DFT results

formula	symmetry	method	result
Tl2Pb7	P-31m, #162	r2SCAN	average Bader volume of Tl 30.2 Å^3; average Bader volume of Pb 31.2 Å^3
Mg2NbRh3	P-3m1, #164	r2SCAN	average Bader volume of Mg 5.1 Å^3; average Bader volume of Nb 13.3 Å^3; average Bader volume of Rh 22.3 Å^3
Ba13In2	P-1, #2	r2SCAN	average Bader volume of Ba 56.2 Å^3; average Bader volume of In 70.0 Å^3
Mg2UMoO6	R3	r²SCAN+U	average Bader volume of Mg 4.8 Å^3; average Bader volume of U 15.4 Å^3; average Bader volume of Mo 12.7 Å^3; average Bader volume of O 13.7 Å^3